With DFT (r2SCAN), we obtain for the (041) surface of CaNiGa2 (space group Cmcm) (no spin) a surface energy σ of 1.0 J/m^2.
With DFT (r2SCAN), we obtain for a (112̄)-oriented surface of CaBe₂Se₃ (space group Cc) a surface energy σ of 0.4 J/m^2.
With r2SCAN+U, we obtain for a (100)-oriented surface of Ti₂VO₅ (space group C2/c) a surface energy σ of 1.3 J/m^2.
With r2SCAN+rVV10, we obtain for a (110)-oriented surface of La₃ZnO (space group Imma) (top layer a half-occupied layer of O, then La) a surface energy σ of 1.1 J/m^2.
Calculations on a (112̄0)-oriented surface of BaRh₂Zn (space group R3̄m) (d_slab = 6.6 Å) with hybrid DFT (HSE06) (remark: doubtful: it includes the strain energy of another functional's geometry) yield a surface energy σ of 1.0 J/m^2.
Calculations on a (101)-oriented surface of ZnCoRhO₄ (space group Imma) (without spin polarization) with DFT (r2SCAN) (remark: may be polar) yield a surface energy σ of 2.1 J/m^2.
With DFT (r2SCAN), we obtain for a (100)-oriented surface of FeCo₂Sn₃ (space group Pmma) a surface energy σ of 1.1 J/m^2.
With DFT (r2SCAN), we obtain for the (010) surface of Ca2Pt2Ga3Sn (space group Cm) (ending in Ca2Pt2Ga3Sn over Ca2Pt2Ga3Sn) a surface energy σ of 1.2 J/m^2.
Calculations on a (112̄0)-oriented surface of Mo₂AlC (space group R3m) (d_slab = 6.0 Å) with DFT (r2SCAN) yield a surface energy σ of 2.6 J/m^2.
With DFT (PBEsol), we obtain for a (001)-oriented surface of ordered SrSe₀.₈Te₀.₂ (space group I4/m) (d_slab = 9.4 Å) a surface energy σ of 0.4 J/m^2.
Calculations on the (102) surface of ZnGa2SnAs4 (space group I-4) with DFT (r2SCAN) yield a surface energy σ of 0.7 J/m^2.
Calculations on a (112̄0)-oriented surface of Fe₅Si (space group P3̄m1) with DFT (r2SCAN) yield a surface energy σ of 2.3 J/m^2.
Calculations on a (100)-oriented surface of YCo₂Cu₃ (space group Pmma) with DFT (r2SCAN) yield a surface energy σ of 1.5 J/m^2.
With MACE-MPA-0 (machine-learned potential), we obtain for a (101)-oriented surface of TiBi₂ (space group I4/mcm) (d_slab = 6.7 Å) a surface energy σ of 0.6 J/m^2.
With DFT (r2SCAN), we obtain for a (001)-oriented surface of ZrRhSi (space group Pnma) (top layer Zr, then Si) a surface energy σ of 2.5 J/m^2.
With DFT (r2SCAN), we obtain for a (100)-oriented surface of lanthanum hexaboride (space group Pm3̄m) (top layer a half-occupied layer of La, then B) a surface energy σ of 2.5 J/m^2.
With PET-MAD-S 1.6 (machine-learned potential), we obtain for the (010) surface of PdSeI2 (space group P-1) (6.3 Å film) a surface energy σ of 0.3 J/m^2.
With r2SCAN+rVV10, we obtain for the (10-1) surface of MgIn4Al2SiP8 (space group P2) (remark: may be polar) a surface energy σ of 1.0 J/m^2.
Calculations on a (211)-oriented surface of BaAu₃Cd₂ (space group Pnma) with DFT (r2SCAN) yield a surface energy σ of 0.7 J/m^2.
With DFT (PBEsol), we obtain for a (001)-oriented surface of Y₂Cu₂Zn (space group Immm) a surface energy σ of 1.3 J/m^2.
Calculations on a (100)-oriented surface of NaAcS₂ (space group I4₁/amd) with r2SCAN+rVV10 yield a surface energy σ of 0.5 J/m^2.
With DFT (r2SCAN), we obtain for the (103) surface of Ta3Pd2 (space group I4/mmm) (ending in half a plane of Ta over Ta and Pd) a surface energy σ of 2.6 J/m^2.
Calculations on a (110)-oriented surface of Ba₂Cd₃O₅ (space group Immm) with DFT (r2SCAN) yield a surface energy σ of 0.8 J/m^2.
Calculations on a (010)-oriented surface of TiW₄B₆ (space group Cmmm) (top layer B, then W, W, B and B) with DFT (r2SCAN) yield a surface energy σ of 2.7 J/m^2.